First-principles data

With r²SCAN+rVV10, we obtain for Ca3SnTe4 (Cmmm) a unit cell volume of 515.4 Å³, a number of formula units Z of 2 and a volume per atom of 32.21 Å³. With r2SCAN meta-GGA, we obtain for CsCl-type AuMg a unit cell volume (Z = 1) of 34.81 Å³.